Calculated properties

WRh3Zn2 [#123] / r²SCAN / tungsten electric field gradient (V_zz): 1.78 ×10²¹ V/m² / EFG asymmetry (W): 0.00 / zinc electric field gradient (V_zz): -0.24 ×10²¹ V/m² / EFG asymmetry (Zn): 0.00 / magnitude of C_Q(Zn): 0.708 MHz / highest Zn NQR frequency: 0.213 MHz
Rh7Ga3 [#12] / r²SCAN / N(E_F): 0.64 per eV per atom
AgZnGaTe3 [#20] / r²SCAN+rVV10 / calculated smallest direct band-gap energy E_g,dir: 0.96 eV
BaSrMgWO6 [#216], free holes / r²SCAN + spin-orbit coupling / Seebeck coefficient S at T = 900 K and doping concentration 1e+18 cm⁻³: 851 μV/K / Seebeck coefficient S at T = 900 K and doping concentration 1e+19 cm⁻³: 653 μV/K / Seebeck coefficient S at T = 900 K and doping concentration 1e+20 cm⁻³: 455 μV/K / Seebeck coefficient S at T = 900 K and doping concentration 1e+21 cm⁻³: 256 μV/K
Y2Co3CuGe4 [#115] / r²SCAN / yttrium electric field gradient (V_zz): 2.99 ×10²¹ V/m² / EFG asymmetry (Y): 0.40 / copper electric field gradient (V_zz): 0.69 ×10²¹ V/m² / EFG asymmetry (Cu): 0.00 / magnitude of C_Q(Cu): 3.65 MHz / highest Cu NQR frequency: 1.83 MHz
4H-SiC [P63mc], P on Si's site next to Sc on Si's site / HSE06 / pair binding energy (energy cost of separating the pair) for Fermi level at the valence band maximum: 0.21 eV / pair binding energy (energy cost of separating the pair) for Fermi level in the middle of the gap: 0.52 eV / pair binding energy (energy cost of separating the pair) for Fermi level at the conduction band minimum: 0.52 eV / pair binding energy (energy cost of separating the pair) for neutral pair from neutral constituents: 3.19 eV
Mg2ZrTi [#99], (110) surface plane, 8.4 Å slab / r²SCAN+D3(BJ) / work function: 3.5 eV
Zr3SiO8 [#121] / r²SCAN / per cent change in a-axis length for a unit-cell volume change of 1 per cent: 0.28 / percentage change in lattice constant c for a volume change of 1%: 0.44